Calculations on NaSn2As2 [R-3m] with CHGNet 0.3.0 (machine-learned potential) (remark: doubtful: it relaxed to a cell whose proportions differ from the given one's by over 8%) yield a volume of the unit cell (hexagonal axes, 15 atoms) of 395.2 Å³.